DFT results

With r2SCAN+rVV10 with HSE06 band edges, we obtain for substitutional manganese on the indium site in AgIn2AsS2 (I-4m2) a ZPL energy for hole capture by the -1 charge state of 0.53 eV, a relaxation energy for hole capture in charge state -1 of 0.10 eV, a PL band maximum ħω_max for radiative capture of a VBM hole in charge state -1 of 0.44 eV and a FWHM at room temperature of the luminescence from hole capture by a centre of charge -1 of 0.17 eV. Calculations on Ba2PtSn2 (C2/m) with r²SCAN yield a free-carrier plasma energy without interband screening of 2.70 eV, a minimum unscreened plasma energy over polarizations of 1.46 eV, an energy of the lowest plasmon mode of 10.63 eV, a fraction of incident sunlight absorbed by an opaque specimen of 54 %, a fraction of daylight transmitted by a 10-nm-thick film of 36 % and a bandwidth of hyperbolic dispersion of 0.00 eV. Calculations on Au2Zn8In (C2/m) with r²SCAN yield an In 5p electron count per atom (filled states) of 3.1 and an E_F-referenced center of mass of the occupied In 5p partial DOS of -3.60 eV. Calculations on TlGdSiSe4 (P2_1) with r2SCAN+rVV10 yield a convex hull distance ΔE_hull of 0.0 meV/atom, a crystal binding energy relative to isolated atoms of 4.33 eV/atom, a theoretical density of 6.12 g/cm³ and a heat of formation with spin-orbit effects included of -1.124 eV/atom. With r2SCAN+rVV10 shifted to the HSE06 gap, we obtain for LiGaBr3 (P2_1/m) a RI at 589 nm (close to the ab-plane normal) of 1.99, a refractive index at 589 nm for light polarized along b of 2.00 and a n(589 nm) at 5° from the a axis of 2.01. With r²SCAN, we obtain for KIO2F2 (Pca2_1) a wavenumber of the most intense Raman band of 808 1/cm, an area fraction of the most intense Raman line in per cent of 24, a Raman scattering efficiency of the most intense mode of 240 ×10⁻⁹ per cm per sr, a differential Raman cross section per unit volume summed over all lines of 1000 ×10⁻⁹ per cm per sr and an average high-frequency dielectric constant ε_∞ of 2.58. With r²SCAN, we obtain for CaLaO(BO3) (Pnma) (evaluated at temperature T = 300 K) a C_V/V of 2.07 MJ/(m³ K) and a heat-capacity-weighted anharmonic phonon linewidth as a percentage of frequency of 4.6. Calculations on YNiIn (P-62m) with MS0 (remark: doubtful: it includes the strain energy of another functional's geometry) yield a heat of formation of -0.57 eV/atom.